Simulation summary

* InGaN2 (Pna21): r2SCAN, harmonic upper-to-lower edge frequency ratio of the lowest phonon band gap (r2SCAN, 1 if no gap) 1.64, zero-point energy E_ZP from r2SCAN phonons 69.7 meV atom⁻¹, r²SCAN-calculated S_vib at 298 K 76.8 J/(mol K)
* HoScO3 (Pnma): r2SCAN, harmonic upper-to-lower edge frequency ratio of the lowest phonon band gap (r2SCAN, 1 if no gap) 1.02, zero-point energy E_ZP from r2SCAN phonons 62.3 meV atom⁻¹, r²SCAN-calculated S_vib at 298 K 102.0 J/(mol K)